Calculated properties

Formula  Space group  Method  Result
La$_8$CuMn$_7$O$_{24}$  Pm$\bar{3}$m  HSE06  maximum absolute local magnetic moment on Mn (atomic-sphere integration) 3.45 Bohr magnetons; maximum absolute local magnetic moment on Cu (atomic-sphere integration) 0.68 Bohr magnetons
Ba$_3$B$_2$S$_6$  C2/c  r2SCAN+rVV10  E$_{hull}$ 11 meV per atom; cohesion energy 5.11 eV/atom; ρ 3.60 g cm⁻³